DFT results

We ran optB88-vdW on the (010) surface of orthorhombic Hf-Ni-Cu compound Hf<sub>2</sub>NiCu (Amm2, No. 38) (thickness t = 9.7 Å) and found that its density of states within about 0.2 eV of the Fermi level is 0.953 states/eV per atom.

When trigonal ZrSn<sub>2</sub>O<sub>6</sub> (zirconium tin oxide) (P-31m, No. 162) (temperature: 300, grain: 20) is calculated with Boltzmann equation in PET-MAD, on a structure that the potential relaxed and DFT didn't, the mean lattice thermal conductivity at 300 K by the Boltzmann equation in a learned potential is 16.99 W/(m K), the lattice thermal conductivity in its best direction at 300 K by the Boltzmann equation in a learned potential is 18.15 W/(m K), the lattice thermal conductivity in its worst direction at 300 K by the Boltzmann equation in a learned potential is 14.67 W/(m K), the ratio of the best direction's lattice thermal conductivity to the worst's at 300 K by the Boltzmann equation in a learned potential is 1.24, the mean lattice thermal conductivity with one isotope of each element at 300 K by the Boltzmann equation in a learned potential is 17.49 W/(m K) and the mean width of the phonons, as a share of their frequency, at 300 K by the Boltzmann equation in a learned potential is 1.1 %.

When Na3MoO4Cl (P4/nmm) is calculated with r²SCAN (remark: without LO-TO splitting), the top optical phonon is 913 cm⁻¹.

We ran PET-OMAD-S (machine-learned potential) on MoAg (Pmma) and found that its lowest optical phonon at the zone centre (negative if imaginary) is -57.12 cm⁻¹.

When cubic zinc(II) oxide (F-43m, No. 216) ((111) in-plane biaxial strain of +1%) is calculated with GGA-PBEsol, the lattice constant a is 4.568 Å, the density is 5.674 g/cm³, the mean distance to the nearest neighbour is 1.976 Å, the shortest distance from Zn to its first shell of neighbours is 1.976 Å, the longest distance from Zn to its first shell of neighbours is 1.978 Å and the strain normal to the (111) plane is -0.903 %. Experiment gives unstrained ZnO (zinc-blende, F-43m) a = 4.47 Å. Experiment gives unstrained ZnO (zincite, P63mc) a density of 5.606 g/cm³.

We ran GGA-PBE on Cu (Fm-3m) (+1.6% biaxial strain in the (001) plane) and found that its density of states within about 0.2 eV of the Fermi level is 0.304 states/eV per atom, its mean Fermi velocity is 10.89 10⁵ m/s, its Drude plasma energy (mean over directions) is 8.909 eV, its Drude plasma energy (in the basal plane) is 8.922 eV, its Drude plasma energy (along c) is 8.883 eV and its resistivity times mean free path, ρλ (mean over directions) is 6.821 10⁻¹⁶ Ω m². Experiment gives unstrained Cu (Fm-3m) a plasma energy of 9.04 eV (unscreened Drude value) and a plasma energy of 9.3 eV (bulk, Drude parameter).

We ran SevenNet-0 (machine-learned potential) on YTlO3 (R32) and found that its shear modulus (Hill average) is 36.87 GPa, its Young's modulus (Hill average) is 100.2 GPa, its elastic constant C11 is 192.8 GPa, its elastic constant C12 is 114.3 GPa, its elastic constant C13 is 86.05 GPa and its elastic constant C33 is 136.2 GPa.

When orthorhombic CsNaPdP<sub>2</sub> (cesium sodium palladium phosphide) (Cmcm, No. 63) is calculated with r²SCAN+rVV10, the energy of formation is -0.6 eV per atom.

When trigonal Al<sub>2</sub>NP (P3m1, No. 156) is calculated with PET-OMAD-S (machine-learned potential), the elastic constant C44 is 35.23 GPa, the Poisson's ratio (Hill average) is 0.322, the Vickers hardness (empirical estimate) is 6.810 GPa, the longitudinal speed of sound in a polycrystal is 7.905 km/s, the transverse speed of sound in a polycrystal is 4.055 km/s and the elastic Debye temperature is 548.6 K.

We ran r²SCAN on rhombohedral KRuO<sub>3</sub> (potassium ruthenium oxide) (R-3, No. 148) and found that its density is 4.29 g/cm³, its energy above competing phases is -11 meV/atom and its cohesive energy is 4.53 eV/atom.

When tetragonal ordered LiI<sub>0.5</sub>Cl<sub>0.5</sub> (P4/mmm, No. 123) is calculated with r²SCAN, the volume is 22 Å³ per atom.

We ran r²SCAN+U on monoclinic Fe<sub>3</sub>CrO<sub>6</sub> (iron chromium oxide) (Cm, No. 8) and found that its net moment is 0.3 μB per atom.